DFT results

Compound; Symmetry; Method; Remark; Result; observed
Rb2Mg2BiAs; P4mm; r2SCAN+rVV10; -; "energy above hull 25 meV/atom; cohesive energy 2.52 eV/atom; density 4.41 g/cm³; formation energy with spin-orbit coupling -0.691 eV/atom"; -
Cu2HfTeSe2; C2/m; DFT (r2SCAN); -; "energy above hull 81 meV/atom; cohesive energy 4.31 eV/atom; density 7.37 g/cm³; formation energy with spin-orbit coupling -0.730 eV/atom"; -
Tl3LaTm2Te6; C2/m; r2SCAN+rVV10; 4f levels left out; "energy above hull 5 meV/atom; density 7.42 g/cm³; formation energy with spin-orbit coupling -1.203 eV/atom"; -
PbAs2Se4; R-3m; r2SCAN+rVV10; -; "energy above hull 70 meV/atom; cohesive energy 3.08 eV/atom; density 6.51 g/cm³; formation energy with spin-orbit coupling -0.192 eV/atom"; -
Ba4ZrN4; P-1; DFT (r2SCAN); -; "energy above hull 20 meV/atom; cohesive energy 4.68 eV/atom; density 5.69 g/cm³"; -
hexagonal RbNiF3; P6_3/mmc; r2SCAN+U; -; "energy above hull 0.0 meV/atom; density 4.73 g/cm³"; density 4.74 g/cm³ (6H, powder, X-ray density, X-ray diffraction)
MnV3O8; C2; r2SCAN+U; -; "energy above hull 90 meV/atom; density 2.03 g/cm³"; -
W2MoTe2Se4; P3m1; r2SCAN+rVV10; -; "energy above hull 40 meV/atom; cohesive energy 4.76 eV/atom; density 8.34 g/cm³; formation energy with spin-orbit coupling -0.452 eV/atom"; -